At the r2SCAN+U level, BaMn(SeO<sub>4</sub>)<sub>2</sub> (R-3) shows a pressure dependence ∂ν<sub>i</sub>/∂P of the highest-frequency vibration of 3.4 cm-1/GPa, a mode Grüneisen parameter of the highest-frequency phonon of 0.19, a minimum Grüneisen coefficient of vibrational modes with wavenumbers of at least 50 cm-1 of 0.14 and a B<sub>0</sub> of 50 GPa. According to HSE06, BaMgZnAl (F-43m) (at 1.5 GPa) has a lowest optical-branch frequency at the BZ center (negative for an imaginary mode) of 96.37 cm⁻¹. At the r2SCAN level, the (0001) facet of NaKTeO3 (P-3) (remark: may be polar) shows a surface energy per unit area of 0.55 J/m2. At the r2SCAN level, Sr<sub>2</sub>Ni<sub>3</sub>Zn<sub>2</sub> (C2/m) shows a Sr 4d PDOS at E<sub>F</sub> (states/eV/Sr atom) of 0.32, a Ni 3d PDOS at E<sub>F</sub> (states/eV/Ni atom) of 0.70 and a Zn 3d PDOS at E<sub>F</sub> (states/eV/Zn atom) of 0.009. According to r2SCAN+SOC, the (001) Sc<sub>3</sub>Se<sub>2</sub>S surface (Immm) (17.1 Å film) has a density of states N(E) averaged over approximately E<sub>F</sub> ± 0.2 eV of 0.493 states/eV per atom. At the HSE06 level, SrGa<sub>2</sub>S<sub>4</sub> (Fddd) shows a net magnetic moment μ of 0.00 μB/atom. At the r2SCAN level, the (211) surface of Eu5Pb3 (I4/mcm) (ending in Eu over Eu and Eu) shows a surface energy per unit area of 0.63 J/m2. At the r2SCAN level, RbAcCr2O8 (P-3m1) shows an electron density-of-states effective mass of 5.1 m₀, an electron effective density of states (Nc) at 300 K of 2.9e+20 cm^-3, an energy of the next conduction band above the lowest one of 0.00 eV, a m<sub>h</sub>* of 4.5 m₀, a hole DOS effective mass of 16 m₀ and a 300 K effective density of valence-band states N<sub>V</sub> of 1.6e+21 cm^-3.